DFT results

Calculations on NaKO in Cmce with DFT-PBEsol yield a conventional cell volume (24 atoms) of 473.1 Å³.
With DFT-HSE06, we obtain for GaLiSeS in Cc a conventional cell volume of 346.2 Å³ and a number of atoms in the cell of 16.
Calculations on Mn3FeB2 in Fmm2 with PET-OMat-S (machine-learned potential) yield a conventional cell volume of 211.4 Å³ and a number of formula units Z of 4.
Calculations on UInNa2Br8 in P2/m with r²SCAN+U yield a conventional cell volume of 392.6 Å³, a number of formula units Z of 1 and a volume per atom of 32.72 Å³.
Calculations on Ti2PdN in R3m with DFT-PBEsol yield a conventional cell volume (hexagonal axes) of 148.7 Å³, a number of atoms in the cell of 12 and a volume per atom of 12.39 Å³.
Calculations on Na2TlInBr4 in P2/m with N12 yield a conventional cell volume (Z = 1) of 251.1 Å³.
With LAK, we obtain for GeSi5 in P-3m1 a conventional cell volume (12 atoms) of 250.8 Å³.
Calculations on Rb5I3BrCl in Imm2 with r²SCAN+rVV10 yield a conventional cell volume of 882.6 Å³ and a number of formula units Z of 2.
With DFT-PBEsol, we obtain for Ag2BaSiSTe3 in Cm a conventional cell volume (16 atoms) of 465.8 Å³.
With DFT-PBEsol, we obtain for IrPtGeSi in Pmn21 a conventional cell volume of 120.7 Å³ and a number of atoms in the cell of 8.
With DFT-PBEsol, we obtain for pyrite-type tin dioxide a conventional cell volume (Z = 4) of 134.0 Å³.
Calculations on Cu2IrHf in P4/mmm with rSCAN yield a conventional cell volume of 58.16 Å³ and a number of formula units Z of 1.
Calculations on AlCaBa2 in P4mm with DFT-r2SCAN yield a conventional cell volume of 176.9 Å³ and a number of atoms in the cell of 4.
Calculations on In2Lu in P6/mmm with DFT-HSE06 yield a conventional cell volume (3 atoms) of 73.22 Å³.
With DFT-r2SCAN, we obtain for PtTi3N in Cmcm a conventional cell volume of 273.4 Å³ and a number of formula units Z of 4.
Calculations on Al2NiDy2Sr4O11 in C2/m with DFT-r2SCAN yield a conventional cell volume (40 atoms) of 500.4 Å³ and a volume per atom of 12.51 Å³.